Formula  Symmetry  Method  Net moment per formula unit [μB]
B₂Fe₂W  Pmc2₁  DFT-PBE  0.00
Pd₈Zr  I4/mmm  DFT-r2SCAN  0.00